DFT-r2SCAN gives Ag5Sb (Amm2, no. 38) a real part of the dielectric constant at a wavelength of 633 nm of -16 and an absorptive part ε2 of the complex permittivity for 633 nm light of 16.
DFT-r2SCAN gives BiIn2TaO8 (Cmmm, no. 65) a square root of the per-axis mean-square displacement (MSD) of Bi at 0 K of 0.028 angstrom, a square root of the per-axis mean-square displacement (MSD) of In at 0 K of 0.032 angstrom, a square root of the per-axis mean-square displacement (MSD) of Ta at 0 K of 0.030 angstrom and a square root of the per-axis mean-square displacement (MSD) of O at 0 K of 0.057 angstrom.
DFT-r2SCAN predicts that SrAg5In7 (Imm2, no. 44) has a real part of the dielectric constant at a wavelength of 633 nm of -21 and an absorptive part ε2 of the complex permittivity for 633 nm light of 23.
DFT-PBEsol predicts that KRhF6 (R-3, no. 148) (at 10 GPa) has a lowest zone-centre optic mode frequency (negative when imaginary) of 157.8 cm-1.
r²SCAN+rVV10 gives Rb2Ag2SnTe4 (Fmm2) a Sn 5p orbital occupancy per atom of 2.3, a Te 5s orbital occupancy per atom of 1.8, a normalized first moment of the occupied Te 5s projected density of states about the VBM of -10.82 eV, a Te 5p orbital occupancy per atom of 4.7 and a normalized first moment of the occupied Te 5p projected density of states about the VBM of -2.12 eV.
DFT-r2SCAN predicts that MgGeSe2 (P-3m1, no. 164) has an electron effective mass mn* (density of states) of 0.21 m₀, a CB effective density of states at 300 K of 2.4e+18 cm⁻³, an E_CB2 − E_CB1 of 1.31 eV, a hole effective mass of 0.65 m₀, a m*_DOS,h of 1.7 m₀ and an effective DOS Nv (T = 300 K) of 5.5e+19 cm⁻³.
r²SCAN+U predicts that Ba8Y4CuW3O24 (I4/mmm, no. 139) has a size of the spin moment per copper atom with spin-orbit interaction included of 0.71 μ_B.
r²SCAN+SOC predicts that MgRu2Sn (Fm-3m) has a ruthenium orbital moment m_orb for S ∥ a of 0.035 μ_B.
r²SCAN+SOC predicts that holes in AsTeSe (C2/m) (remark: The undoped crystal's own electrons and holes change the coefficient by 10 μV/K or more up to 10¹⁹ per cm³ at 600 K and up to 10¹⁹ at 900 K, and the second set's often at heavier doping and lower temperature too. Those values hang on the gap, and on giving electrons and holes the same relaxation time. r2SCAN usually makes a gap too narrow. HSE06 gives these bands a gap of 0.43 eV) has a 300 K Seebeck coefficient when doped to 1e+18 carriers per cubic centimeter of 272 uV/K, a 300 K Seebeck coefficient when doped to 1e+19 carriers per cubic centimeter of 144 uV/K, a 300 K Seebeck coefficient when doped to 1e+20 carriers per cubic centimeter of 123 uV/K and a 300 K Seebeck coefficient when doped to 1e+21 carriers per cubic centimeter of 26 uV/K.
DFT-r2SCAN predicts that Zr2ON2 (C2, no. 5) has a shortest Zr–N bond length of 2.04 angstrom and a shortest Zr–O bond length of 2.08 angstrom.
r²SCAN+rVV10 gives LiSr3AlAs2Se2 (P2/m) a shear modulus μ of 35 GPa and a Young's modulus of elasticity of 86 GPa.
r²SCAN+rVV10 predicts that Tl4GeSe4 (C2/c, no. 15) has a formation enthalpy of -0.46 eV per atom.
DFT-r2SCAN gives Ba4SrIr (C2/m, no. 12) an energy above the hull (EAH) of 77 meV/atom, an atomization energy per atom of 2.96 eV per atom, a theoretical density of 4.40 g/cm^3 and a formation enthalpy with spin-orbit coupling of -0.099 eV per atom.
DFT-r2SCAN gives LaY6Ni3 (Cmc21) a bulk resistivity times mean free path along the axis where the product is largest of 65.3 ×10⁻¹⁶ Ω m² and a transport spin polarization of 3 %.
Stillinger-Weber (force field) gives Hg3Zn3Se4Te2 (P3m1, no. 156) a cell volume per atom of 27.0 Å^3/atom.
r²SCAN+rVV10 with HSE06 band edges gives a Sb vacancy defect (Vac_Sb) in Al2SbAs (I-42d, no. 122) (in the growth that favours it most) (remark: further charges may be stable) a charge-state +3 formation energy (EF at the VB maximum) of 2.33 eV, a charge-state +2 formation energy (EF at the VB maximum) of 2.44 eV, a charge-state +1 formation energy (EF at the VB maximum) of 2.49 eV, a charge-state 0 formation energy (EF at the VB maximum) of 3.47 eV, a charge-state -1 formation energy (EF at the VB maximum) of 4.38 eV and a charge-state -2 formation energy (EF at the VB maximum) of 6.10 eV.